{"compound": "Ag3Sb on 3C-SiC(110)", "method": "r2SCAN with HSE06 band edges", "remark": "this method failed its lab check", "Schottky barrier height for electrons [eV]": 0.47, "Schottky barrier height for holes [eV]": 1.75}
{"compound": "film of manganese monosilicide on gallium antimonide (110)", "method": "r2SCAN with HSE06 band edges", "remark": "this method failed a lab check: a barrier's change between two contacts on one III–V crystal; this method failed a lab check: a barrier's change between two nitrides or other such compounds on Si or Ge", "Schottky barrier height for electrons [eV]": 0.125, "Schottky barrier height for holes [eV]": 0.412}
{"compound": "face-centered cubic platinum(110)/sulvanite-type copper vanadium selenide (110) Schottky contact, fit 2", "method": "r2SCAN+rVV10 with HSE06 band edges", "remark": "this method failed a lab check: a barrier's change between two metals on one substrate", "Schottky barrier height for electrons [eV]": 0.819, "Schottky barrier height for holes [eV]": 0.877}
{"compound": "tetragonal BaNb7O9(001)/cubic zirconia(111) Schottky contact", "method": "r2SCAN+rVV10 with HSE06 band edges", "remark": "this method failed a lab check: a barrier's change between two metals on one substrate", "Schottky barrier height for electrons [eV]": 0.82, "Schottky barrier height for holes [eV]": 4.18}